Simulation summary

[HSE06 + spin-orbit coupling] Nb₂Se₉ in #2: undoped carriers of each sign (900 K) = 6.3e+16 per cm³
[r2SCAN+U] Mn₃CrO₈ in #186: calculated least direct gap = 0.67 eV
[GFN1-xTB (tight binding)] In2Al2BP5 in Cm, -1.2% biaxial strain in the (010) plane: volume = 20.8 Å³ per atom
[r2SCAN+rVV10] KNa2Te in R3m (remark: the magnetic order is undecided): net moment = 0.21 μB per atom
[r2SCAN+rVV10 with HSE06 band edges] germanium monoxide in #29, Liᵢ, in the growth that favours it most (remark: further charges may be stable): formation energy with Fermi level in mid gap = 2.12 eV
[HSE06 + spin-orbit coupling] silver antimonate in #227, mobile electrons: highest power factor over relaxation time (300 K) = 2.1 ×10¹⁰ W/(m K² s), highest power factor over relaxation time (600 K) = 5.9 ×10¹⁰ W/(m K² s), highest power factor over relaxation time (900 K) = 11 ×10¹⁰ W/(m K² s)
[WC] FePd₄Au in #47, spins up-down-up-down: net moment = 0.00 μB per atom
[DFT-r2SCAN] lithium nitrate in #167: strongest infrared line = 1374 cm-1, strongest infrared line's intensity = 1825 km/mol, total infrared intensity = 2691 km/mol, highest polar longitudinal frequency = 1501 cm-1
[r2SCAN shifted to the HSE06 gap] Sm₃SbO₇ in #63: refractive index at long wavelengths = 1.95, electronic permittivity = 3.81, refractive index at 589 nm = 1.98, birefringence at long wavelengths = 0.007, birefringence at 589 nm = 0.007, Abbe number = 42
[HISS] Cd₅S₂Se₃ (11-20) surface in #160, 8.5 Å film: surface ionization energy = 6.70 eV
[DFT-r2SCAN] HgAt₂O₆ in #4: energy of formation = -0.38 eV per atom
[DFT-r2SCAN] MnPtAl in P63/mmc: states at the Fermi level per eV per atom of its element (Mn 3d) = 0.27, states at the Fermi level per eV per atom of its element (Pt 5d) = 0.18, states at the Fermi level per eV per atom of its element (Al 3p) = 0.30